SrPd3Cu2 (space group P6/mmm) / GGA-PBEsol / unit cell volume (Z = 1) 102.2 Å³
rhombohedral MnSe (space group #166) / DFT-LDA / unit cell volume (hexagonal axes) 108.4 Å³ / number of atoms in the cell 6
monoclinic K2PtTeSe (space group #12) / GGA-PBEsol / unit cell volume (Z = 4) 584.9 Å³
BaSrPb4As4 (space group P2/m) / DFT-LDA / unit cell volume 293.6 Å³ / number of formula units Z 1